Within DFT-r2SCAN, CaBi2ZrO6 [R3] is found to have a Frohlich constant for electrons of 2.55, a stabilisation energy of the electron polaron of 151 meV, a polaron mass for electrons of 1.6 m₀ and an average LO phonon energy of 57 meV.
Within DFT-r2SCAN, SrCa2Pd6PtB2 [R-3m] is found to have an electric field gradient V<sub>zz</sub> at Sr of 10.4 ×10²¹ V/m², an EFG asymmetry parameter η at the Sr site of 0.00, a Sr quadrupolar coupling constant C<sub>Q</sub> (absolute value) of 76.8 MHz, a highest ν<sub>NQR</sub>(Sr) of 12.8 MHz, an electric field gradient V<sub>zz</sub> at Ca of -0.29 ×10²¹ V/m² and an EFG asymmetry parameter η at the Ca site of 0.00.
cesium calcium orthophosphate (CsCaPO<sub>4</sub>) [P2<sub>1</sub>/m, #11] was studied in DFT-r2SCAN, where its valence-band separation E<sub>v1</sub> − E<sub>v2</sub> equals 0.00 eV.
HgTl<sub>2</sub>SiF<sub>6</sub> [C2/m, #12] was studied in DFT-r2SCAN, where its energy above the hull (EAH) equals 35 meV/atom, its crystal binding energy relative to isolated atoms equals 4.01 eV atom⁻¹, its crystal density equals 6.90 g/cm3 and its ΔH<sub>f</sub> (incl. SOC) equals -2.502 eV atom⁻¹.
Within r2SCAN with HSE06 band edges, the point defect H<sub>i</sub> in AgNa<sub>3</sub>O<sub>2</sub> [Ibam, #72] is found to have a spectral width of the emission at T = 300 K (h⁺ capture, initial q = 0) of 0.56 eV.
AgBa<sub>2</sub>O<sub>2</sub>Cl<sub>2</sub> [I4/mmm, #139] was studied in DFT-r2SCAN, where its unscreened Drude plasma energy equals 2.63 eV, its minimum unscreened ħω_p over polarizations equals 0.05 eV, its energy of the lowest plasmon mode equals 1.49 eV, its onset of interband transitions equals 1.95 eV, its width of the transparent window on the high-energy side of the plasmon equals 0.46 eV and its opaque-surface solar absorptance α<sub>sol</sub> equals 74 %.
C<sub>26</sub>H<sub>20</sub>N<sub>2</sub>O<sub>4</sub>S<sub>4</sub> [P-1, #2] was studied in r2SCAN+rVV10, where its energy above the hull (EAH) equals 207 meV/atom, its crystal binding energy relative to isolated atoms equals 5.13 eV atom⁻¹ and its crystal density equals 1.58 g/cm3.
Within DFT-r2SCAN, SnPr<sub>3</sub> [Pm-3m, #221] (remark: 4f levels left out) is found to have a calculated electronic band gap E<sub>g</sub> with SOC included of 0.00 eV.